DFT results

[r2SCAN, with independent particles] erbium lead carbide Er₄Pb₂C [I4/mmm]: film's extinction coefficient k at 193 nm = 2.25, film's refractive index n at 193 nm = 1.05